Sn2In4ZnCdAs8 (P-42m, #111) by HSE06+D3 -> magnetic moment per formula unit 0.00 μB